Computed values

formula & method & remark & result \\
\hline
Cmcm YSi(001) on top of F-43m BeSe(110) & r2SCAN+rVV10 & this method failed a lab check: work of separation & work of separation 1.07 J/m² \\
P42/mnm MoO2(101) on P63/mmc Ru(10-11), fit 4 & r2SCAN+rVV10 & - & work of separation 3.73 J/m²; shortest distance across 2.05 Å \\
Fm-3m YH2(110) on top of Pnma Ni2Ge(001) & r2SCAN+rVV10 & - & work of separation 3.36 J/m²; shortest distance across 1.58 Å; contact potential -2.99 eV \\
Pm-3m TbMg(110) on top of Fm-3m Cu(110), coincidence cell 3 & r2SCAN+rVV10 & - & work of separation 2.78 J/m²; shortest distance across 2.53 Å; contact potential -0.821 eV \\
Fm-3m Au(111) on top of R32 Ga7Te10(01-12) & r2SCAN+rVV10 & this method failed a lab check: work of separation & work of separation 1.04 J/m² \\
P6_3/mmc C(0001) on top of Imma Ca3GeO(110) & r2SCAN+rVV10 & this method failed a lab check: work of separation & work of separation 0.53 J/m² \\
film of TiN(001) on Li2O(111) & r2SCAN+rVV10 & this method failed a lab check: a work of adhesion's change between two substrates & work of separation 0.81 J/m²; work of adhesion (at most twice the metal's surface energy) 0.81 J/m²; contact angle 123 degrees \\
P4_2/mnm IrO2(110) on top of P4/nmm LaOF(001) & r2SCAN+rVV10 & this method failed a lab check: work of separation & work of separation 1.87 J/m² \\